MgZrSe3 (P21/m)
functional: r²SCAN+rVV10
volume of the unit cell: 1888 Å³
number of atoms in the cell: 80

rhombohedral NaLiSnTeO6 (R3)
functional: DFT (PBEsol)
volume of the unit cell (hexagonal axes): 372.5 Å³
number of atoms in the cell: 30
volume per atom: 12.42 Å³

Ta3VO10 (Amm2)
functional: DFT (PBEsol)
volume of the unit cell: 456.1 Å³
number of atoms in the cell: 28

monoclinic ZnGaAl3 (P21/m)
functional: r2SCAN meta-GGA
volume of the unit cell: 163.8 Å³
number of formula units Z: 2

B14Se5 (Cm)
functional: r²SCAN+rVV10
volume of the unit cell (Z = 2): 489.8 Å³
volume per atom: 12.89 Å³

BaC6 (P63/mmc)
functional: r2SCAN meta-GGA
volume of the unit cell: 171.1 Å³
number of formula units Z: 2

trigonal In2GaAsSb2 (P3m1)
functional: PET-MAD-S 1.6 (machine-learned potential)
volume of the unit cell (6 atoms): 184.5 Å³

tetragonal MoW7 (P4/mmm)
functional: DFT-LDA
volume of the unit cell (8 atoms): 123.8 Å³
volume per atom: 15.47 Å³

orthorhombic FeIrTa2O8 (Imm2)
functional: r²SCAN+U
volume of the unit cell: 270.2 Å³
number of formula units Z: 2
volume per atom: 11.26 Å³

Hf2Nb2C3N (Pmmm)
functional: PET-OMAD-S (machine-learned potential)
volume of the unit cell (Z = 1): 91.72 Å³

BiBeO(PO4) (P31)
functional: r2SCAN meta-GGA
volume of the unit cell: 278.9 Å³
number of formula units Z: 3

CsRbTe (F-43m)
functional: MS2
volume of the unit cell (Z = 4): 672.1 Å³

tetragonal La2YIn (P4/mmm)
functional: r2SCAN meta-GGA
volume of the unit cell (4 atoms): 125.1 Å³

NiAs-type BaO (P63/mmc)
functional: r2SCAN meta-GGA
volume of the unit cell (4 atoms): 82.16 Å³

trigonal Pd2PTe3 (P-3m1)
functional: r²SCAN+D3(BJ)-ATM
volume of the unit cell (Z = 2): 272.2 Å³
volume per atom: 22.68 Å³

SnGeS4 (I-4)
functional: HSE06 hybrid DFT
volume of the unit cell: 323.3 Å³
number of formula units Z: 2

tetragonal TlCd2AuS4 (I4/m)
functional: r2SCAN meta-GGA
volume of the unit cell: 380.3 Å³
number of formula units Z: 2

tetragonal Ag3CuIn4Te8 (P-4)
functional: r2SCAN meta-GGA
volume of the unit cell: 529.1 Å³
number of formula units Z: 1
volume per atom: 33.07 Å³

ZrTaInC (P-6m2)
functional: r2SCAN meta-GGA
volume of the unit cell (8 atoms): 134.1 Å³
volume per atom: 16.76 Å³

rock-salt ZnO (Fm-3m)
functional: MACE-MPA-0 (machine-learned potential)
volume of the unit cell (8 atoms): 81.43 Å³

orthorhombic YCo4Al (Cmmm)
functional: r2SCAN meta-GGA
volume of the unit cell (12 atoms): 174.8 Å³

monoclinic sodium silicide (C2/c)
functional: r2SCAN meta-GGA
volume of the unit cell (32 atoms): 757.4 Å³
volume per atom: 23.67 Å³

ThSi3N (P-3m1)
functional: r2SCAN meta-GGA
volume of the unit cell: 200.8 Å³
number of atoms in the cell: 10
volume per atom: 20.08 Å³

trigonal HfGeTi2O8 (P3)
functional: DFT (PBEsol)
volume of the unit cell (12 atoms): 293.3 Å³